rhombohedral rubidium zinc bromide (Rb₆ZnBr₈) (R3̄) by r²SCAN+rVV10 → energy above hull 70 meV/atom, cohesive energy 2.99 eV/atom, density 3.79 g/cm³